Na2Ra2BaHgAs2S2 (P-3m1) by HSE06 → theoretical smallest direct band-gap energy Eg,dir 1.78 eV, theoretical band gap with SOC 1.45 eV
Dy2SiO4Se (Pbcm) by r²SCAN (remark: 4f levels left out) → theoretical smallest direct band-gap energy Eg,dir 3.19 eV
MgBeTe2 (I-42d) by HSE06 → theoretical smallest direct band-gap energy Eg,dir 2.85 eV
MgCO3·5H2O (P-1) by HSE06 → theoretical smallest direct band-gap energy Eg,dir 6.72 eV
Sr(NO3)2 (strontium nitrate) (Pa-3) by PBE+D3 → theoretical smallest direct band-gap energy Eg,dir 3.82 eV
Fe2Sb2O(CO2)2F14 (P1) by r2SCAN+U+rVV10 → theoretical smallest direct band-gap energy Eg,dir 2.80 eV
Li2(UO2)3(P2O7)2 (P-1) by HSE06 → theoretical smallest direct band-gap energy Eg,dir 4.62 eV, theoretical band gap with SOC 4.35 eV, theoretical minimum direct band gap with spin-orbit coupling 4.37 eV
alpha-phosphorus heptasulfide by r2SCAN+rVV10 → theoretical smallest direct band-gap energy Eg,dir 2.73 eV
Rb2HfO3 (Cmcm) by HSE06 → theoretical smallest direct band-gap energy Eg,dir 5.08 eV, theoretical band gap with SOC 5.04 eV, theoretical minimum direct band gap with spin-orbit coupling 5.08 eV
KCaAlH6 (P312) by HSE06 → theoretical smallest direct band-gap energy Eg,dir 3.56 eV, theoretical band gap with SOC 3.51 eV
ordered Cd0.75Zn0.25Te (I-42m) by HSE06 → theoretical smallest direct band-gap energy Eg,dir 1.71 eV, theoretical band gap with SOC 1.41 eV, theoretical minimum direct band gap with spin-orbit coupling 1.41 eV
BaRhF5 (C2/c) by HSE06 → theoretical smallest direct band-gap energy Eg,dir 2.87 eV, theoretical band gap with SOC 2.83 eV